Calculated properties

Compound & Symmetry & Method & Result \\
\hline
BeP2O6 & Fdd2 & r²SCAN+rVV10 & volume of the unit cell (Z = 24) 3413 Å³; volume per atom 15.80 Å³ \\
trigonal SiGe & P3m1 & PBEsol & unit cell volume (12 atoms) 257.4 Å³; volume per atom 21.45 Å³ \\
tetragonal Mg$_{3}$CdZr$_{4}$Zn$_{4}$ & I4mm & HSE06 & volume of the conventional unit cell 473.0 Å³; number of formula units Z 2 \\
Zn3BeS4 & R3m & HSE06+D3 & volume of the unit cell (hexagonal axes) 428.9 Å³; number of atoms in the cell 24; volume per atom 17.87 Å³ \\
trigonal Ca$_{2}$NH & P-3m1 & PET-MAD-S 1.6 (machine-learned potential) & cell volume (Z = 1) 64.97 Å³; volume per atom 16.24 Å³ \\
rhombohedral Cd$_{4}$MgS$_{3}$Te$_{2}$ & R3m & HISS+SOC & volume of the unit cell (hexagonal axes) 844.7 Å³; number of formula units Z 3 \\
tetragonal CdSc$_{3}$Ag$_{2}$ & P4/mmm & PET-MAD-S 1.6 (machine-learned potential) & conventional cell volume 123.7 Å³; number of formula units Z 1 \\
γ-Li$_{3}$VO$_{4}$ & - & PBEsol & unit cell volume (32 atoms) 344.6 Å³ \\
trigonal TiC & P3m1 & PET-OMat-S (machine-learned potential) & cell volume (6 atoms) 81.91 Å³ \\
trigonal SiBiTe$_{3}$ & P-31m & LDA & cell volume V (Z = 2) 319.4 Å³ \\
orthorhombic Ca$_{3}$Cu$_{3}$ZnAl & Cmc2$_{1}$ & r²SCAN & conventional cell volume 665.0 Å³; number of atoms in the cell 32; volume per atom 20.78 Å³ \\
orthorhombic Ba$_{2}$Ca$_{2}$ZnCu & Amm2 & PET-OMat-S (machine-learned potential) & volume of the conventional unit cell 449.2 Å³; number of atoms in the cell 12 \\
tetragonal Sr$_{2}$RhIr$_{3}$Si$_{4}$ & P-4m2 & r²SCAN & cell volume (10 atoms) 176.0 Å³; volume per atom 17.60 Å³ \\
hexagonal IrGe & P6$_{3}$/mmc & rev-vdW-DF2 & conventional cell volume 66.87 Å³; number of formula units Z 2 \\
Pd6Au5Sb & Immm & r²SCAN & volume of the unit cell 396.0 Å³; number of formula units Z 2 \\
HgIn2Se4 & I-4 & r²SCAN+rVV10 & unit-cell volume (Z = 2) 399.7 Å³ \\
Ti2S3O & Amm2 & PET-OMat-S (machine-learned potential) & cell volume (Z = 2) 204.2 Å³; volume per atom 17.01 Å³ \\
monoclinic Li$_{4}$CoPoO$_{6}$ & C2 & r²SCAN+U & unit cell volume 235.0 Å³; number of formula units Z 2 \\
Tl3NbSe4 & I-43m & r²SCAN+rVV10 & volume of the conventional unit cell 487.0 Å³; number of atoms in the cell 16; volume per atom 30.44 Å³ \\
tetragonal AgCu$_{4}$Hg$_{8}$Ga$_{3}$S$_{16}$ & I-4 & r²SCAN & unit cell volume (Z = 2) 1421 Å³ \\
trigonal MgCdTe$_{2}$ & P3m1 & LDA & conventional cell volume 131.3 Å³; number of atoms in the cell 4 \\
monoclinic Pt$_{2}$CoNiAl$_{6}$ & Pm & r²SCAN & cell volume (Z = 1) 147.0 Å³ \\
tetragonal Ba$_{5}$Si$_{3}$ & I4/mcm & r²SCAN+rVV10 & cell volume V 1176 Å³; number of formula units Z 4; volume per atom 36.75 Å³ \\
rhombohedral VGe$_{2}$As & R3m & rev-vdW-DF2 & cell volume V (hexagonal axes) 224.7 Å³; number of formula units Z 3 \\
hcp Hf & - & MS2 & cell volume 43.33 Å³; number of atoms in the cell 2 \\
monoclinic MgHg$_{3}$TeSe$_{3}$ & Cm & r²SCAN & unit-cell volume 482.7 Å³; number of formula units Z 2 \\
orthorhombic Ba$_{3}$NpN$_{4}$ & Pmn2$_{1}$ & r²SCAN & conventional cell volume (16 atoms) 329.6 Å³ \\
cubic NbSb & P2$_{1}$3 & rSCAN & unit cell volume (8 atoms) 160.2 Å³ \\
triclinic CaNbO$_{4}$ & P-1 & HSEsol & volume of the conventional unit cell (Z = 2) 165.1 Å³; volume per atom 13.76 Å³ \\
tetragonal K$_{4}$IClBr$_{2}$ & I-4 & HSE06 & unit cell volume (16 atoms) 825.6 Å³ \\
rhombohedral Sb$_{6}$O$_{8}$Te & R-3 & HSE06 & cell volume (hexagonal axes, Z = 3) 896.9 Å³ \\
Ni3Te4 & R-3m & HSE06 & unit cell volume (hexagonal axes) 420.8 Å³; number of atoms in the cell 21 \\